Computed values

La3AgSnSe7 in P6_3
functional: DFT-r2SCAN
hole Fröhlich coupling constant: 1.3
dimensionless Fröhlich coupling strength for conduction electrons: 1.4

delafossite YCuO2 in R-3m
functional: DFT-r2SCAN
hole Fröhlich coupling constant: 3.9
dimensionless Fröhlich coupling strength for conduction electrons: 1.6

γ-MnP4
functional: DFT-r2SCAN
hole Fröhlich coupling constant: 0.28
dimensionless Fröhlich coupling strength for conduction electrons: 0.35